compound; space group; method; remark; result
Cu1 La2 O6 V1; P4/mmm; DFT (PBEsol); another spin order may be lower; total spin moment 0.80 μB per formula unit
Al2 Fe1 O1 Ti4; P-3m1; DFT (r2SCAN); -; net moment per formula unit 1.13 μB
Mn1 Ni1; Cmmm; DFT (r2SCAN); another spin order may be lower; total magnetic moment 4.02 μB per formula unit
K3 Mo1 O4; P-1; r2SCAN+U; the magnetic order is undecided; net moment per formula unit 1.00 μB
ZrBi; Pm-3m; r2SCAN+rVV10; -; magnetic moment 0.00 μB/formula unit
Cr1 S4 V1; P-6m2; PBE+D3(BJ); -; net magnetic moment 0.67 μB per formula unit
BaCu2SnS4; P3121; DFT (r2SCAN); -; total spin moment 0.00 μB per formula unit
Ce3 Ni2 O6; I4/mmm; DFT (PBEsol); another spin order may be lower; net moment per formula unit 1.52 μB